formula, space group, method, remark, result
Cd2AsI, R-3m, DFT-PBE, -, "unit cell volume (hexagonal axes, Z = 3) 334.1 Å³"
TiO2, P3221, rigid-ion Morse (force field), -, unit cell volume 172.7 Å³; number of atoms in the cell 9
trigonal BaPbWO6, P312, CHGNet 0.3.0+D3(BJ) (machine-learned potential), -, unit cell volume 148.2 Å³; number of atoms in the cell 9
Ta5Rh, Cmmm, PET-OMat-S (machine-learned potential), -, unit cell volume (Z = 2) 209.6 Å³
cubic Sc4Ni7Ge6, Im-3m, DFT-r2SCAN, -, unit cell volume 486.9 Å³; number of atoms in the cell 34
MoSSe, P-6m2, PBE+D3(BJ), -, unit cell volume 110.5 Å³; number of formula units Z 2
monoclinic In3Ag5O4, C2/m, DFT-PBEsol, doubtful: it relaxed to a cell whose proportions differ from the given one's by over 8%, unit cell volume (24 atoms) 453.9 Å³; volume per atom 18.91 Å³
tetragonal lead titanate, -, SevenNet-0 (machine-learned potential), -, unit cell volume (Z = 1) 71.31 Å³; volume per atom 14.26 Å³
EuMg5, Cmmm, HSE12s, not the ground state, unit cell volume 318.9 Å³; number of atoms in the cell 12; volume per atom 26.57 Å³
cubic Y3ZnN, Pm-3m, DFT-r2SCAN, -, unit cell volume 108.1 Å³; number of formula units Z 1
CsLaSiO4, P212121, DFT-r2SCAN, -, unit cell volume 453.0 Å³; number of atoms in the cell 28
tetragonal Mg2Pd, I4/mcm, DFT-r2SCAN, -, unit cell volume (Z = 4) 225.6 Å³; volume per atom 18.80 Å³
CuPt-ordered InAlP2, -, MACE-MPA-0 (machine-learned potential), -, "unit cell volume (hexagonal axes, 12 atoms) 282.6 Å³; volume per atom 23.55 Å³"
NiPdIn2, Pmm2, DFT-PBEsol, -, unit cell volume 192.8 Å³; number of formula units Z 3
monoclinic SnGeSi2O8, Pm, SevenNet-0 (machine-learned potential), -, unit cell volume 114.4 Å³; number of formula units Z 1
monoclinic Fe4Co3, C2/m, DFT-r2SCAN, -, unit cell volume (14 atoms) 160.2 Å³; volume per atom 11.44 Å³